Calculations on monoclinic Y4SiSbSe2 [P2/m, monoclinic] with r2SCAN+rVV10 yield an Y 4d PDOS per atom integrated over occupied states of 2.0, a centre of gravity of the occupied Y 4d states with respect to the Fermi energy of -3.21 eV, a Si 3p PDOS per atom integrated over occupied states of 3.3, a centre of gravity of the occupied Si 3p states with respect to the Fermi energy of -1.87 eV, a Sb 5s PDOS per atom integrated over occupied states of 1.5 and a centre of gravity of the occupied Sb 5s states with respect to the Fermi energy of -9.85 eV.

Calculations on cubic IrGdRb2O6 [Fm-3m, cubic] with HSE yield a calculated band-gap energy of 0.00 eV.

Calculations on orthorhombic Ni3Cs2S4 [Fmmm, orthorhombic] with r2SCAN shifted to the HSE06 gap yield a zero-frequency electronic refractive index of 2.34, an optical dielectric constant of 5.46, a n(589 nm) of 2.53, a double refraction at long wavelengths of 0.187, a birefringence (λ = 589 nm) of 0.219 and an energy at which direct absorption first reaches 1 per micrometre of 2.83 eV.

With Eliashberg theory (on r2SCAN's linear response, with PBEsol's spin-orbit correction), we obtain for tetragonal Ta2Si [I4/mcm, tetragonal] an electronic heat capacity coefficient calculated with r2SCAN, after any correction for spin-orbit interaction of 3.03 mJ/(mol K²), an anisotropic Migdal–Eliashberg critical temperature Tc (r²SCAN, SOC-corrected where applicable) of 0.0 K, an electron-phonon coupling parameter λel-ph of 0.27, a Tc from the isotropic Eliashberg equations using r2SCAN with any SOC correction applied of 0.0 K, a λep⟨(ħω)²⟩ in r²SCAN, including any correction for spin–orbit coupling of 110 meV² and an ωln of 16.0 meV.

Calculations on monoclinic C5H12F5N2P [Cc, monoclinic] with r2SCAN + SOC yield a spin splitting of the valence band of 0.00 meV and a CB spin splitting of 0.00 meV.

With HSE, we obtain for trigonal ZrP2O6F2 [P-3m1, trigonal] a calculated band-gap energy of 6.00 eV.

Calculations on a GaSb0.5P0.5/Ga0.9375Al0.0625P heterostructure, strained to GaP0.75Sb0.25 (001) with HSE06 + SOC yield an Ec(second layer) - Ec(first layer) of -0.218 eV, an Ev(first layer) - Ev(second layer) of 0.818 eV, a calculated band gap Eg of the first layer of 1.15 eV and a calculated band gap Eg of the second layer of 1.75 eV.

Calculations on tetragonal Sn8AuLa2 [P4/mmm, tetragonal] with r²SCAN yield an avg. Bader vol. (La) of 23.3 Å^3, an avg. Bader vol. (Au) of 25.0 Å^3 and an avg. Bader vol. (Sn) of 28.7 Å^3.

Calculations on 6H-perovskite Ru2FeBa3O9 (at 600 K) with r2SCAN+U (remark: metallic, and in good metals electrons carry most of the heat; the lattice part leaves out scattering by electrons, so may be too high) yield a κL along a of 2.0 W/(m·K), a LTC along the b-axis of 2.0 W/(m·K) and a lattice thermal conductivity κl in the c direction of 2.0 W/(m·K).

With r²SCAN, we obtain for monoclinic IrSr3LiO6 [C2/c, monoclinic] a net magnetization of 0.00 μB/atom.

With HLE17, we obtain for CrSeBr [C2/m] (on the lattice of CrTeBr) a net magnetization of 1.00 μB/atom.

With HSE, we obtain for orthorhombic SiSe [Cmc21, orthorhombic] a calculated band-gap energy of 1.05 eV.